PBEsol gives the point defect Mn_Ru in RuNi7 [Fm-3m] (1 in 4) a substitution energy of -0.8 eV.

r2SCAN predicts that the Y15Ga3TeS11(-231) surface [P1] has a surface energy per unit area of 0.7 J/m2.